Simulation summary

formula, space group, system, theory, remark, result
hexagonal LaIrIn, "P-62m, #189", "neutral La vacancy, La-rich conditions", r2SCAN, -, formation energy before relaxation 4.31 eV; Δμ_tot 0.0 μ_B
Na5InO4, C2/m, -, GAM, doubtful, average high-frequency dielectric constant 3.438; direction-averaged n(0) 1.854